Compound  Symmetry  Functional  Result
Y<sub>5</sub>Zn<sub>2</sub>Sn  No. 140  r2SCAN  5p orbital population per Sn atom (occupied states) 3.3; E<sub>F</sub>-referenced center of mass of the occupied Sn 5p partial DOS -2.01 eV
Ac2ZnSnO6  P21/c  r2SCAN  3d orbital population per Zn atom (occupied states) 9.9; barycentre of the filled part of the Zn 3d band referenced to the valence band edge E<sub>v</sub> -4.26 eV; 6d orbital population per Ac atom (occupied states) 1.1; barycentre of the filled part of the Ac 6d band referenced to the valence band edge E<sub>v</sub> -2.51 eV; 5f orbital population per Ac atom (occupied states) 0.4; barycentre of the filled part of the Ac 5f band referenced to the valence band edge E<sub>v</sub> -2.25 eV
Hf<sub>2</sub>AgAu  No. 51  r2SCAN  5d orbital population per Hf atom (occupied states) 3.1; E<sub>F</sub>-referenced center of mass of the occupied Hf 5d partial DOS -1.94 eV; 4d orbital population per Ag atom (occupied states) 9.7; E<sub>F</sub>-referenced center of mass of the occupied Ag 4d partial DOS -5.47 eV; 5d orbital population per Au atom (occupied states) 9.5; E<sub>F</sub>-referenced center of mass of the occupied Au 5d partial DOS -5.29 eV
ScHf2Al6  P6/mmm  r2SCAN  3d orbital population per Sc atom (occupied states) 2.1; E<sub>F</sub>-referenced center of mass of the occupied Sc 3d partial DOS -2.03 eV; 5d orbital population per Hf atom (occupied states) 3.3; E<sub>F</sub>-referenced center of mass of the occupied Hf 5d partial DOS -2.62 eV; 3p orbital population per Al atom (occupied states) 2.3; E<sub>F</sub>-referenced center of mass of the occupied Al 3p partial DOS -3.80 eV
C<sub>16</sub>H<sub>10</sub>F<sub>10</sub>KNO  No. 2  r2SCAN+rVV10  3p orbital population per K atom (occupied states) 6.0; barycentre of the filled part of the K 3p band referenced to the valence band edge E<sub>v</sub> -13.30 eV; 2p orbital population per C atom (occupied states) 2.4; barycentre of the filled part of the C 2p band referenced to the valence band edge E<sub>v</sub> -6.23 eV; 2p orbital population per O atom (occupied states) 4.5; barycentre of the filled part of the O 2p band referenced to the valence band edge E<sub>v</sub> -4.59 eV
YZrCu4Si4  P4/mmm  r2SCAN  3p orbital population per Si atom (occupied states) 3.3; E<sub>F</sub>-referenced center of mass of the occupied Si 3p partial DOS -4.18 eV
Rb2KPaS4  P2/m  r2SCAN+rVV10  4p orbital population per Rb atom (occupied states) 6.0; barycentre of the filled part of the Rb 4p band referenced to the valence band edge E<sub>v</sub> -10.44 eV; 3p orbital population per K atom (occupied states) 6.0; barycentre of the filled part of the K 3p band referenced to the valence band edge E<sub>v</sub> -12.38 eV; 6d orbital population per Pa atom (occupied states) 2.7; 5f orbital population per Pa atom (occupied states) 1.7
YAg<sub>2</sub>Ga<sub>2</sub>  No. 129  r2SCAN  4p orbital population per Ga atom (occupied states) 2.5; E<sub>F</sub>-referenced center of mass of the occupied Ga 4p partial DOS -2.78 eV
Sb4Te3  R-3m  r2SCAN+rVV10  5p orbital population per Te atom (occupied states) 4.2; E<sub>F</sub>-referenced center of mass of the occupied Te 5p partial DOS -3.27 eV
CaRh<sub>4</sub>As<sub>3</sub>  No. 123  r2SCAN  4d orbital population per Rh atom (occupied states) 8.3; E<sub>F</sub>-referenced center of mass of the occupied Rh 4d partial DOS -3.11 eV; 4s orbital population per As atom (occupied states) 1.6; E<sub>F</sub>-referenced center of mass of the occupied As 4s partial DOS -12.64 eV; 4p orbital population per As atom (occupied states) 3.5; E<sub>F</sub>-referenced center of mass of the occupied As 4p partial DOS -5.18 eV
RbAmTe<sub>4</sub>  No. 125  r2SCAN+rVV10  4p orbital population per Rb atom (occupied states) 6.0; E<sub>F</sub>-referenced center of mass of the occupied Rb 4p partial DOS -11.32 eV; 6d orbital population per Am atom (occupied states) 2.0; 5f orbital population per Am atom (occupied states) 6.6; E<sub>F</sub>-referenced center of mass of the occupied Am 5f partial DOS -0.54 eV; 5s orbital population per Te atom (occupied states) 1.8
FrNp3O9  P-1  r2SCAN+U  6d orbital population per Np atom (occupied states) 1.6; barycentre of the filled part of the Np 6d band referenced to the valence band edge E<sub>v</sub> -3.93 eV; 5f orbital population per Np atom (occupied states) 3.6; barycentre of the filled part of the Np 5f band referenced to the valence band edge E<sub>v</sub> -2.07 eV; 2p orbital population per O atom (occupied states) 4.5; barycentre of the filled part of the O 2p band referenced to the valence band edge E<sub>v</sub> -2.93 eV
Ba2Mg2P3  C2/m  r2SCAN+rVV10  5p orbital population per Ba atom (occupied states) 6.0; barycentre of the filled part of the Ba 5p band referenced to the valence band edge E<sub>v</sub> -13.38 eV; 3p orbital population per P atom (occupied states) 4.8; barycentre of the filled part of the P 3p band referenced to the valence band edge E<sub>v</sub> -2.19 eV
PdCuGa<sub>6</sub>  No. 12  r2SCAN  4p orbital population per Ga atom (occupied states) 2.0; E<sub>F</sub>-referenced center of mass of the occupied Ga 4p partial DOS -3.78 eV
C19H15NO3S  P-1  r2SCAN+rVV10  2p orbital population per N atom (occupied states) 3.5; barycentre of the filled part of the N 2p band referenced to the valence band edge E<sub>v</sub> -6.49 eV; 3p orbital population per S atom (occupied states) 4.0; barycentre of the filled part of the S 3p band referenced to the valence band edge E<sub>v</sub> -2.59 eV
BaPt(SO<sub>4</sub>)<sub>2</sub>  No. 12  r2SCAN  5p orbital population per Ba atom (occupied states) 6.0; barycentre of the filled part of the Ba 5p band referenced to the valence band edge E<sub>v</sub> -11.86 eV; 5d orbital population per Pt atom (occupied states) 8.4; barycentre of the filled part of the Pt 5d band referenced to the valence band edge E<sub>v</sub> -1.35 eV; 3p orbital population per S atom (occupied states) 1.2; barycentre of the filled part of the S 3p band referenced to the valence band edge E<sub>v</sub> -7.78 eV
TiTaZn<sub>4</sub>  No. 216  r2SCAN  3d orbital population per Ti atom (occupied states) 3.2; E<sub>F</sub>-referenced center of mass of the occupied Ti 3d partial DOS -1.29 eV; 5d orbital population per Ta atom (occupied states) 4.6; E<sub>F</sub>-referenced center of mass of the occupied Ta 5d partial DOS -1.77 eV; 3d orbital population per Zn atom (occupied states) 9.9; E<sub>F</sub>-referenced center of mass of the occupied Zn 3d partial DOS -7.58 eV
titanium dioxide(H)  -  r2SCAN  3d orbital population per Ti atom (occupied states) 1.9; barycentre of the filled part of the Ti 3d band referenced to the valence band edge E<sub>v</sub> -3.09 eV; 2p orbital population per O atom (occupied states) 4.9; barycentre of the filled part of the O 2p band referenced to the valence band edge E<sub>v</sub> -2.26 eV
Sr<sub>2</sub>La<sub>2</sub>Cu<sub>3</sub>FeO<sub>10</sub>  No. 55  r2SCAN+U  3d orbital population per Fe atom (occupied states) 5.7; E<sub>F</sub>-referenced center of mass of the occupied Fe 3d partial DOS -5.58 eV; 2p orbital population per O atom (occupied states) 5.1; E<sub>F</sub>-referenced center of mass of the occupied O 2p partial DOS -2.63 eV
BiPt<sub>2</sub>Te<sub>3</sub>  No. 164  r2SCAN+rVV10  6s orbital population per Bi atom (occupied states) 1.9; E<sub>F</sub>-referenced center of mass of the occupied Bi 6s partial DOS -10.95 eV; 6p orbital population per Bi atom (occupied states) 3.1; E<sub>F</sub>-referenced center of mass of the occupied Bi 6p partial DOS -3.08 eV; 5d orbital population per Pt atom (occupied states) 8.9; E<sub>F</sub>-referenced center of mass of the occupied Pt 5d partial DOS -4.00 eV
NaAlNb(PO4)3  R3c  r2SCAN  3p orbital population per Al atom (occupied states) 0.8; barycentre of the filled part of the Al 3p band referenced to the valence band edge E<sub>v</sub> -5.67 eV; 4d orbital population per Nb atom (occupied states) 2.5; barycentre of the filled part of the Nb 4d band referenced to the valence band edge E<sub>v</sub> -5.00 eV; 3p orbital population per P atom (occupied states) 1.1; barycentre of the filled part of the P 3p band referenced to the valence band edge E<sub>v</sub> -5.42 eV
EuPt<sub>2</sub>Si<sub>2</sub>  No. 129  r2SCAN  3p orbital population per Si atom (occupied states) 2.7; E<sub>F</sub>-referenced center of mass of the occupied Si 3p partial DOS -4.02 eV
YbAl<sub>3</sub>CmO<sub>7</sub>  No. 35  r2SCAN  5d orbital population per Yb atom (occupied states) 0.8; E<sub>F</sub>-referenced center of mass of the occupied Yb 5d partial DOS -6.94 eV; E<sub>F</sub>-referenced center of mass of the occupied Yb 4f partial DOS -0.20 eV; 3p orbital population per Al atom (occupied states) 0.7; E<sub>F</sub>-referenced center of mass of the occupied Al 3p partial DOS -7.87 eV
β-strontium orthosilicate  -  r2SCAN  3p orbital population per Si atom (occupied states) 0.9; barycentre of the filled part of the Si 3p band referenced to the valence band edge E<sub>v</sub> -3.46 eV; 2p orbital population per O atom (occupied states) 5.3; barycentre of the filled part of the O 2p band referenced to the valence band edge E<sub>v</sub> -1.91 eV
BaSrOTe  No. 63  r2SCAN+rVV10  5p orbital population per Ba atom (occupied states) 5.9; barycentre of the filled part of the Ba 5p band referenced to the valence band edge E<sub>v</sub> -12.00 eV; 2p orbital population per O atom (occupied states) 5.4; barycentre of the filled part of the O 2p band referenced to the valence band edge E<sub>v</sub> -1.40 eV; 5s orbital population per Te atom (occupied states) 1.8; barycentre of the filled part of the Te 5s band referenced to the valence band edge E<sub>v</sub> -9.66 eV
Ba<sub>2</sub>PtZn<sub>3</sub>Ga<sub>4</sub>  No. 115  r2SCAN  5p orbital population per Ba atom (occupied states) 6.0; E<sub>F</sub>-referenced center of mass of the occupied Ba 5p partial DOS -13.40 eV; 5d orbital population per Pt atom (occupied states) 9.1; E<sub>F</sub>-referenced center of mass of the occupied Pt 5d partial DOS -3.26 eV; 3d orbital population per Zn atom (occupied states) 10; E<sub>F</sub>-referenced center of mass of the occupied Zn 3d partial DOS -7.39 eV
SrCaBiAmO6  P-1  r2SCAN  6s orbital population per Bi atom (occupied states) 1.7; barycentre of the filled part of the Bi 6s band referenced to the valence band edge E<sub>v</sub> -8.40 eV; 6p orbital population per Bi atom (occupied states) 1.3; barycentre of the filled part of the Bi 6p band referenced to the valence band edge E<sub>v</sub> -4.28 eV; 6d orbital population per Am atom (occupied states) 1.5; barycentre of the filled part of the Am 6d band referenced to the valence band edge E<sub>v</sub> -3.56 eV
BaAu<sub>6</sub>Sn<sub>2</sub>  No. 123  r2SCAN  5p orbital population per Ba atom (occupied states) 6.0; E<sub>F</sub>-referenced center of mass of the occupied Ba 5p partial DOS -13.88 eV; 5d orbital population per Au atom (occupied states) 9.7; E<sub>F</sub>-referenced center of mass of the occupied Au 5d partial DOS -4.44 eV; 5s orbital population per Sn atom (occupied states) 1.6; E<sub>F</sub>-referenced center of mass of the occupied Sn 5s partial DOS -7.85 eV
Sr<sub>2</sub>GaVO<sub>6</sub>  No. 225  r2SCAN  2p orbital population per O atom (occupied states) 5.0; barycentre of the filled part of the O 2p band referenced to the valence band edge E<sub>v</sub> -2.33 eV
CeRhAsN  No. 129  r2SCAN  4s orbital population per As atom (occupied states) 1.6; E<sub>F</sub>-referenced center of mass of the occupied As 4s partial DOS -12.07 eV; 4p orbital population per As atom (occupied states) 3.4; E<sub>F</sub>-referenced center of mass of the occupied As 4p partial DOS -4.35 eV; 2p orbital population per N atom (occupied states) 3.7; E<sub>F</sub>-referenced center of mass of the occupied N 2p partial DOS -2.89 eV
Cs<sub>2</sub>CoPdO<sub>4</sub>  No. 12  r2SCAN+U+rVV10  2p orbital population per O atom (occupied states) 5.0; barycentre of the filled part of the O 2p band referenced to the valence band edge E<sub>v</sub> -2.84 eV
potassium ruthenate  No. 62  r2SCAN  3p orbital population per K atom (occupied states) 6.0; barycentre of the filled part of the K 3p band referenced to the valence band edge E<sub>v</sub> -13.18 eV; 4d orbital population per Ru atom (occupied states) 5.4; barycentre of the filled part of the Ru 4d band referenced to the valence band edge E<sub>v</sub> -5.78 eV; 2p orbital population per O atom (occupied states) 4.8; barycentre of the filled part of the O 2p band referenced to the valence band edge E<sub>v</sub> -3.73 eV